Calculated properties

r2SCAN+rVV10 predicts that Hf4 N8 Sc3 in R3̄m, rhombohedral has a total spin moment per formula unit of 0.00 μB.
r2SCAN predicts that Cs4 Ir1 O1 S3 in P1, triclinic (remark: not the ground state) has a total spin moment per formula unit of 3.00 μB.
PBE predicts that CoNi4Cu5 in P-6m2 (remark: another spin order may be lower) has a total spin moment per formula unit of 1.77 μB.
r2SCAN predicts that Ho1 K1 S2 in R3̄m, rhombohedral (remark: not the ground state) has a total spin moment per formula unit of 4.0 μB.
PBE+U predicts that Fe1 K1 Mo2 O8 in P3̄m1, trigonal (remark: other calculations of this phase find no net moment) has a total spin moment per formula unit of 5.00 μB.
r2SCAN predicts that Cs2 O7 Sm4 in R32, rhombohedral (remark: 4f moments left out) has a total spin moment per formula unit of 0.00 μB.
r2SCAN+SOC predicts that Fe1 Ga2 Nb2 in P4/mbm, tetragonal (remark: another spin order may be lower) has a total spin moment per formula unit of 2.32 μB.
HSEsol predicts that Ag16Cd7PdSi8Se24S8 in Cm has a total spin moment per formula unit of 0.00 μB.
HSE06 gives W2ReTe4Se2 in P3m1 (remark: doubtful) a total spin moment per formula unit of 0.45 μB.
r2SCAN gives Mg1 P2 Zn2 in P3̄m1, trigonal a total spin moment per formula unit of 0.00 μB.
r2SCAN gives Ag2 Al1 in Cmcm, orthorhombic a total spin moment per formula unit of 0.00 μB.
r2SCAN+U gives Bi1 Ni1 O3 in R3c, rhombohedral a total spin moment per formula unit of 1.0 μB.
r2SCAN predicts that Nb3Co3Be2P in P-62m has a total spin moment per formula unit of 0.22 μB.
r2SCAN+rVV10 gives Ba7Ga4Sb9 in Pmmn a total spin moment per formula unit of 0.00 μB.
PBE+U predicts that CsBeNiF6 in Imma has a total spin moment per formula unit of 0.00 μB.
r2SCAN+rVV10 predicts that S7 Se1 Ta4 in P3̄m1, trigonal (remark: the magnetic order is undecided) has a total spin moment per formula unit of 0.00 μB.